* monoclinic K$_{3}$NaCr$_{2}$O$_{8}$: DFT-r2SCAN root-mean-square displacement of K along one axis at 0 K 0.065 Å, root-mean-square displacement of Na along one axis at 0 K 0.064 Å, root-mean-square displacement of Cr along one axis at 0 K 0.044 Å, root-mean-square displacement of O along one axis at 0 K 0.075 Å
* Sc4Rh7Ge6 (Im-3m): DFT-r2SCAN root-mean-square displacement of Sc along one axis at 0 K 0.049 Å, root-mean-square displacement of Rh along one axis at 0 K 0.033 Å, root-mean-square displacement of Ge along one axis at 0 K 0.037 Å
* La$_{2}$O$_{2}$Te (P6$_{3}$/mmc): DFT-r2SCAN root-mean-square displacement of La along one axis at 0 K 0.033 Å, root-mean-square displacement of O along one axis at 0 K 0.061 Å, root-mean-square displacement of Te along one axis at 0 K 0.037 Å
* Ba2MnNbO6 (C2/c): r2SCAN+U root-mean-square displacement of Ba along one axis at 0 K 0.035 Å, root-mean-square displacement of Mn along one axis at 0 K 0.037 Å, root-mean-square displacement of Nb along one axis at 0 K 0.031 Å, root-mean-square displacement of O along one axis at 0 K 0.058 Å
* KNH$_{2}$SO$_{3}$ (Pbcm): DFT-r2SCAN root-mean-square displacement of K along one axis at 0 K 0.064 Å, root-mean-square displacement of N along one axis at 0 K 0.072 Å, root-mean-square displacement of H along one axis at 0 K 0.144 Å, root-mean-square displacement of S along one axis at 0 K 0.051 Å, root-mean-square displacement of O along one axis at 0 K 0.074 Å
* ThPdIn (P$\bar{6}$2m): DFT-r2SCAN root-mean-square displacement of Th along one axis at 0 K 0.031 Å, root-mean-square displacement of Pd along one axis at 0 K 0.041 Å, root-mean-square displacement of In along one axis at 0 K 0.037 Å
* YGaO$_{3}$ (C2/c): DFT-r2SCAN root-mean-square displacement of Y along one axis at 0 K 0.037 Å, root-mean-square displacement of Ga along one axis at 0 K 0.037 Å, root-mean-square displacement of O along one axis at 0 K 0.057 Å
* Sr$_{2}$GeSe$_{2}$S$_{2}$ (P2$_{1}$/m): r2SCAN+rVV10 root-mean-square displacement of Sr along one axis at 0 K 0.048 Å, root-mean-square displacement of Ge along one axis at 0 K 0.041 Å, root-mean-square displacement of Se along one axis at 0 K 0.052 Å, root-mean-square displacement of S along one axis at 0 K 0.054 Å